First-principles data

As measured, unstrained CdTe (F-43m) has a band gap of 1.45 eV (bulk). We ran B3PW91 on zinc-blende CdTe (F-43m) (biaxial ε∥ = +0.5%, (001) plane) and found that its calculated Eg^dir is 1.826 eV.
We ran BLYP on rhombohedral ScAlO3 (R3c) and found that its calculated Eg^dir is 4.800 eV.
We ran AM05 on wurtzite GaN (P63mc) (-2.25% biaxial strain in the (0001) plane, other dimensions held) and found that its total energy per atom referenced to zero strain is 18.08 meV atom⁻¹ and its mean in-plane normal stress in the tension-positive convention is -11.65 GPa.
We ran r²SCAN+rVV10 on rhombohedral Ba4N2IBr (R-3m) and found that its formation energy from the elements is -1.40 eV per atom.
When trigonal TiRhAl2 (P3m1) is calculated with DFT (r2SCAN), the lowest optical-branch frequency at the BZ center (negative for an imaginary mode) is 92.02 cm-1.
We ran DFT (r2SCAN) on rhombohedral KTlZr2Te4 (R-3m) (remark: the magnetic order is undecided) and found that its magnetic moment is 0.19 μB per atom.
When monoclinic Cu2SiSe2S (Cc) is calculated with hybrid DFT (HSE06), the formation energy from the elements is -0.45 eV per atom.
When BaAgPb3 (I4mm) is calculated with DFT (LDA), the V/N is 29.7 Å³/atom.